{"formula": "BiCrSe3", "sg": "P21/m", "case": "at 600 K", "xc": "r2SCAN+rVV10", "cubic forces at classical thermal displacements percent of harmonic": 25, "four phonon percent of heat carrying phonons scattering": 8, "tunnelling percent of conductivity": 5}
{"formula": "ZnBiCsTe₃", "sg": "Cmcm", "case": "at 300 kelvin", "xc": "r2SCAN+rVV10", "cubic forces at classical thermal displacements percent of harmonic": 24, "four phonon percent of heat carrying phonons scattering": 8, "tunnelling percent of conductivity": 13}
{"formula": "monoclinic SiP2O7", "sg": "P21/c", "case": "at 300 K", "xc": "DFT (r2SCAN)", "cubic forces at classical thermal displacements percent of harmonic": 11, "four phonon percent of heat carrying phonons scattering": 9, "tunnelling percent of conductivity": 12}
{"formula": "RuYbCa₂O₆", "sg": "P2₁/c", "case": "at 300 kelvin", "xc": "DFT (r2SCAN)", "cubic forces at classical thermal displacements percent of harmonic": 16, "four phonon percent of heat carrying phonons scattering": 9, "tunnelling percent of conductivity": 11}